{"formula": "Au3In", "sg": "Pmmn", "xc": "r²SCAN", "elastic constant (C11) [GPa]": 174, "elastic constant (C12) [GPa]": 120, "elastic constant (C13) [GPa]": 121, "elastic constant (C22) [GPa]": 125, "elastic constant (C23) [GPa]": 116, "elastic constant (C33) [GPa]": 142}
{"formula": "Ni2In2Ga", "sg": "Immm", "xc": "r²SCAN", "elastic constant (C11) [GPa]": 197, "elastic constant (C12) [GPa]": 95.9, "elastic constant (C13) [GPa]": 76.4, "elastic constant (C22) [GPa]": 206, "elastic constant (C23) [GPa]": 64.9, "elastic constant (C33) [GPa]": 170}
{"formula": "TeSe4", "sg": "Cc", "xc": "r²SCAN+rVV10", "remark": "elastically unstable", "elastic constant (C44) [GPa]": 5.3, "elastic constant (C55) [GPa]": 9.1, "elastic constant (C66) [GPa]": 0.3, "elastic constant (C15) [GPa]": -1.4, "elastic constant (C25) [GPa]": -2.5, "elastic constant (C35) [GPa]": -8.8}
{"formula": "ZrCoAs", "sg": "Pnma", "xc": "r²SCAN", "elastic constant (C11) [GPa]": 277, "elastic constant (C12) [GPa]": 101, "elastic constant (C13) [GPa]": 112, "elastic constant (C22) [GPa]": 257, "elastic constant (C23) [GPa]": 133, "elastic constant (C33) [GPa]": 299}